DFT results

1. PtAs (space group P21/c): r2SCAN conventional cell volume 144.1 Å³, number of atoms in the cell 8, volume per atom 18.01 Å³
2. Fe4InGaN2 (space group P-6m2): BEEF-vdW volume of the conventional unit cell 92.94 Å³, number of formula units Z 1
3. PtCu6Zn (space group P4/mmm): r2SCAN volume of the unit cell (Z = 1) 97.68 Å³
4. Lu(CN2)Cl (space group Cmmm): PBE unit cell volume (20 atoms) 393.4 Å³
5. monoclinic symclosene (C3O3N3Cl3) (space group C2): r2SCAN+D4 unit-cell volume 392.4 Å³, number of formula units Z 2
6. carlinite (dithallium sulfide): r2SCANh unit cell volume (hexagonal axes, 81 atoms) 2490 Å³, volume per atom 30.74 Å³
7. SiC (space group P42/mnm): non-SCC DFTB (tight binding) conventional cell volume (8 atoms) 89.93 Å³, volume per atom 11.24 Å³
8. rhombohedral tantalum oxide nitride (TaON) (space group R-3m): r2SCAN unit cell volume (hexagonal axes) 182.9 Å³, number of formula units Z 6